| compound | symmetry | theory | result |
|---|---|---|---|
| NdCu₃Se₂S | #62 | HSE06+D3 | cell volume 509.6 Å³; number of atoms in the cell 28 |
| Mn2P | P4/nmm | DFT (r2SCAN) | cell volume 76.38 Å³; number of atoms in the cell 6 |
| Sr₂SiGeS₆ | #225 | WC | cell volume 829.3 Å³; number of formula units Z 4 |
| trigonal tellurium | - | CHGNet 0.3.0+D3(BJ) (machine-learned potential) | cell volume 100.8 Å³; number of atoms in the cell 3 |
| Si2Ge3 | C2/m | DFT (r2SCAN) | cell volume 432.6 Å³; number of atoms in the cell 20; volume per atom 21.63 Å³ |
| sodium metasilicate (Na₂SiO₃) | #36 | DFT (LDA) | cell volume (24 atoms) 293.5 Å³ |
| zinc antimonite (ZnSb₂O₄) | #57 | r2SCAN+rVV10 | cell volume (Z = 8) 876.4 Å³ |
| ZrVMn | Imma | MACE-MPA-0 (machine-learned potential) | cell volume (Z = 4) 184.8 Å³ |
| silicon monoselenide (SiSe) | #63 | vdW-DF-cx | cell volume (64 atoms) 1578 Å³; volume per atom 24.65 Å³ |
| SiGe | #4 | DFT (r2SCAN) | cell volume 234.3 Å³; number of formula units Z 6 |
| CuRhI₆ | #12 | r2SCAN+D3(BJ) | cell volume 517.3 Å³; number of atoms in the cell 16 |
| Zr₂S₃Se | #156 | PET-OMat-S+D3(BJ) (machine-learned potential) | cell volume 134.9 Å³; number of formula units Z 1; volume per atom 22.49 Å³ |
| ThPb₃ | #221 | r2SCAN+SOC | cell volume (Z = 1) 116.8 Å³ |
| Fe₃(HPO₄)(H₂PO₄)(OH)₆·6H₂O | #1 | r2SCAN+U+rVV10 | cell volume (Z = 1) 372.6 Å³ |
| La2Mg17 | R-3m | DFT (r2SCAN) | cell volume (hexagonal axes) 1411 Å³; number of atoms in the cell 57 |
| La₂RhIr₄B₄ | #69 | DFT (r2SCAN) | cell volume 636.2 Å³; number of formula units Z 4 |
| Rb₂AuCuSe₂ | #12 | DFT (r2SCAN) | cell volume (12 atoms) 412.1 Å³ |
| CoPtNi₂Si₄ | #6 | DFT (PBEsol) | cell volume 100.0 Å³; number of atoms in the cell 8 |
| Pt2Si | P63/mmc | DFT (r2SCAN) | cell volume 90.13 Å³; number of formula units Z 2; volume per atom 15.02 Å³ |
| TaNbW₂ | #216 | DFT (r2SCAN) | cell volume 268.7 Å³; number of atoms in the cell 16 |
| WMo2S6 | Cm | MACE-MPA-0+D3(BJ) (machine-learned potential) | cell volume 317.3 Å³; number of atoms in the cell 18 |
| CrTeI | R3m | r2SCAN+rVV10 | cell volume (hexagonal axes, 9 atoms) 266.5 Å³ |
| Cr₆BSnSi | #174 | DFT (PBEsol) | cell volume 106.4 Å³; number of formula units Z 1 |
| Li3ErBi2 | P-3m1 | DFT (PBEsol) | cell volume 133.0 Å³; number of atoms in the cell 6 |
| CsNaLa₂O₄ | #187 | vdW-DF-cx | cell volume 149.0 Å³; number of formula units Z 1 |
| RhAl₃ | #63 | DFT (r2SCAN) | cell volume (16 atoms) 231.0 Å³ |
| In₃AlS₆ | #8 | HSE06+D3(BJ) | cell volume (20 atoms) 429.8 Å³ |
| Ca₂La₃Sn₃ | #193 | DFT (r2SCAN) | cell volume 536.6 Å³; number of atoms in the cell 16; volume per atom 33.54 Å³ |
| Ba₃FeO₅ | #62 | r2SCAN+U | cell volume 632.2 Å³; number of atoms in the cell 36 |
| Hf₈C₅ | #166 | MACE-MPA-0 (machine-learned potential) | cell volume (hexagonal axes) 592.8 Å³; number of formula units Z 3 |
| InGa₂S₃ | #12 | PBEsol+D3(BJ) | cell volume (Z = 4) 519.4 Å³ |
| Cu₄MoO₅ | #8 | DFT (r2SCAN) | cell volume (20 atoms) 262.6 Å³ |